SCAN run on SrPdMnGe2 (space group I-4m2) (remark: other calculations of this phase find no net moment) finished: magnetic moment per formula unit = 3.47 μB
DFT (r2SCAN) run on Y2NiSn6 (space group Cmmm) finished: magnetic moment per formula unit = 0.00 μB
hybrid DFT (HSE06) run on CsVAs2Te7 (space group C2) (remark: another spin order may be lower) finished: magnetic moment per formula unit = 2.00 μB
r2SCAN+rVV10 run on V2SiSe5 (space group P-1) (remark: the magnetic order is undecided) finished: magnetic moment per formula unit = 4.0 μB
MS2 run on spinel MnCr2S4 (space group Fd-3m) finished: magnetic moment per formula unit = 1.00 μB
DFT (r2SCAN) run on Nb8Fe (space group Fmmm) finished: magnetic moment per formula unit = 0.00 μB
DFT (r2SCAN) run on Sm2GeSb (space group Cmcm) (remark: 4f moments left out) finished: magnetic moment per formula unit = 0.00 μB
r2SCAN+rVV10 run on Ag2Te2Se (space group R-3m) finished: magnetic moment per formula unit = 0.00 μB